DFT results

Task: estimate the r²SCAN result for TaMn2FeC (space group P4/mmm, tetragonal).
Answer: shortest Mn–C distance 1.91 Å, shortest Fe–C distance 1.92 Å and shortest Ta–Fe distance 2.70 Å

Q: What does r²SCAN give for IrIn5 (space group Pmma, orthorhombic)?
A: The shortest Ir–In distance is 2.66 Å.

Q: What does r²SCAN+rVV10 give for AcGaSe2 (space group P21/m)?
A: The energy above the hull (EAH) is 57 meV atom⁻¹, the energy of cohesion is 4.67 eV atom⁻¹, the ρ is 7.07 g/cc and the DFT+SOC formation energy is -1.598 eV atom⁻¹.

Q: What does MS2 give for La2Pt3Hg3 (space group Amm2, orthorhombic)?
A: The DOS within ~0.2 eV of E_F is 0.519 states/eV per atom.

Q: What does r²SCAN+rVV10 give for La8As3P3N (space group R-3m, rhombohedral)?
A: The lanthanum 5d density of states at the Fermi energy per eV per lanthanum atom is 0.60, the lanthanum 4f density of states at the Fermi energy per eV per lanthanum atom is 0.053, the arsenic 4s density of states at the Fermi energy per eV per arsenic atom is 0.002, the arsenic 4p density of states at the Fermi energy per eV per arsenic atom is 0.087, the phosphorus 3p density of states at the Fermi energy per eV per phosphorus atom is 0.074 and the nitrogen 2p density of states at the Fermi energy per eV per nitrogen atom is 0.006.

Q: What does r²SCAN give for Zr2Ni2Ge (space group C2/c, monoclinic)?
A: The ratio of absorption cross-section to particle volume for a small sphere suspended in water at wavelengths of 400 to 700 nm is 16 μm²/μm³ and the ratio of absorption cross-section to particle volume for a small sphere suspended in water at wavelengths of 700 to 1350 nm is 4.8 μm²/μm³.

Task: estimate the r²SCAN result for the random-alloy phase of Sn0.067Zn0.933S (space group F-43m, cubic) (remark: The cell didn't keep the structure that is given, since its atoms moved up to 1.4 Å from their sites and the atoms of one kind of site moved 0.31 Å together, so its values are those of a distorted form).
Answer: ΔH_mix 19.1 meV atom⁻¹, Ω (regular solution model) 0.613 eV per shared site, ρ 4.17 g/cc and deviation from Vegard's law, (V − V_Vegard)/V_Vegard -1.2 %

Q: What does r²SCAN+rVV10 give for Ca(ClO2)2 (space group Ccce)?
A: The vibrational free energy F_vib at T = 50 K is 63 meV atom⁻¹, the vibrational free energy F_vib at T = 100 K is 62 meV atom⁻¹, the vibrational free energy F_vib at T = 200 K is 51 meV atom⁻¹, the vibrational free energy F_vib at T = 298 K is 31 meV atom⁻¹, the vibrational free energy F_vib at T = 600 K is -64 meV atom⁻¹ and the vibrational free energy F_vib at T = 1000 K is -245 meV atom⁻¹.

Task: estimate the HSE result for Cs2CaMgBi2 (space group P-4m2, tetragonal).
Answer: calculated smallest direct gap 1.33 eV, calculated energy gap including spin-orbit interaction 0.70 eV and calculated smallest same-k valence-to-conduction gap with SOC 0.82 eV

Task: estimate the MGGAC result for RbAuF6 (space group R-3m).
Answer: directional harmonic mean hole mass ⟨1/m_h*⟩⁻¹ 4.335 m_e

Task: estimate the GGA-PBEsol result for TaNbW2Co8 (space group P3m1) (-4.5% uniaxial strain along [1-100], other dimensions held).
Answer: calculated band gap E_g 0.00 eV

Task: estimate the HSE06 on a learned potential's paths result for Ag migration by the interstitial mechanism in Ba2Ag2NiO2Se2 (space group I4/mmm) (charge: 1, path: the easiest).
Answer: migration energy 0.02 eV

Q: What does r²SCAN give for RhAg8 (space group I4/mmm)?
A: The ε_1 at 633 nm is -18 and the optical dielectric constant (imaginary part, 633 nm) is 17.

Q: What does HSE give for the random-alloy phase of HfSe0.042O1.958 (space group P21/c, monoclinic)?
A: The calculated band gap E_g is 4.31 eV.

Q: What does r²SCAN+D4 give for Ni2TiAl (space group Fm-3m)?
A: The atomic volume is 12.4 Å³/atom.

Task: estimate the r²SCAN+rVV10 with HSE06 band edges result for Br on Se's site in β-GeSe2 (space group P21/c) (site 4e at 0.23 0.12 0.9, in the growth that favours it most).
Answer: defect formation energy with E_F halfway between the VBM and CBM 1.11 eV

Q: What does r²SCAN+rVV10 give for CsLaSnSe3 (space group P21/m, monoclinic)?
A: The mean Bader charge on cesium atoms is 0.80 e, the mean Bader charge on lanthanum atoms is 1.84 e, the mean Bader charge on tin atoms is 0.72 e and the mean Bader charge on selenium atoms is -1.12 e.

Q: What does r²SCAN+D3(BJ)-ATM give for YLuV2O8 (space group I-4m2)?
A: The frequency of the lowest Γ-point optical mode (negative values denote imaginary frequencies) is 88.81 cm^-1, the average ε_∞ is 4.060, the directionally averaged long-wavelength refractive index is 2.015 and the linear birefringence (e-ray index minus o-ray index) is 0.183.

Q: What does a dielectric-dependent hybrid + SOC give for K0.5Na0.5TaO3/LaGa0.5Sc0.5O3 on K0.5Na0.5TaO3(001)?
A: The valence band lineup (K0.5Na0.5TaO3 measured from LaGa0.5Sc0.5O3) is -0.192 eV, the calculated band gap E_g of K0.5Na0.5TaO3 is 3.946 eV and the calculated band gap E_g of LaGa0.5Sc0.5O3 is 6.643 eV.

Task: estimate the GGA-PBEsol result for NaLa6Pb (space group P4/mmm, tetragonal).
Answer: magnetic moment per atom 0.00 μB/atom

Q: What does r²SCAN with HSE06 band edges give for the La_Sr defect in SrCuScSe3 (space group P21/m, monoclinic)?
A: The E(0/+1) - E_VBM is 1.27 eV and the E_CBM - E(0/+1) is 0.03 eV.

Task: estimate the r²SCAN with HSE06 band edges result for a Be5Au contact to Ge(111) (remark: this method failed its lab check).
Answer: Schottky barrier height for electrons 0.73 eV and Schottky barrier height for holes -0.08 eV

Q: What does HSE give for PbGdCuS3 (space group Cmcm, orthorhombic)?
A: The calculated smallest direct gap is 2.55 eV and the calculated energy gap including spin-orbit interaction is 2.11 eV.

Task: estimate the r²SCAN result for Ni5Pd2Pt2 (space group C2/m, monoclinic).
Answer: Drude plasma energy ħΩ_p 5.45 eV, r.m.s. Fermi speed 3.65 ×10⁵ m/s, resistivity–mean free path product (ρλ) 8.45 ×10⁻¹⁶ Ω m², lowest free-carrier plasma energy 5.30 eV, largest principal value of ω_p 5.68 eV and resistivity scaling figure of merit ρλ for the best axis 7.85 ×10⁻¹⁶ Ω m²